Calculated properties

We ran DFT (r2SCAN) on YRuIn2 [Cmcm] and found that its mean Bader charge (Y) is 1.63 e, its mean Bader charge (Ru) is -1.33 e and its mean Bader charge (In) is -0.15 e.

When orthorhombic TiNb₆Mo₅ intermetallic [No. 65] is calculated with DFT (r2SCAN), the mean Bader charge (Ti) is 0.98 e, the mean Bader charge (Nb) is 0.42 e and the mean Bader charge (Mo) is -0.69 e.